orthorhombic Au4S [Cmme, orthorhombic] / r2SCAN+rVV10 / total spin moment 0.00 μB per formula unit
hexagonal BaMnS3 [P6_3/mmc, hexagonal] / PBE (remark: other calculations of this phase find no net moment) / total spin moment 2.97 μB per formula unit
tetragonal CsBaSb [P4/nmm, tetragonal] / r2SCAN / total spin moment 0.00 μB per formula unit
Mo3FeN4 [P2/m] / PBEsol (remark: another spin order may be lower) / total spin moment 2.67 μB per formula unit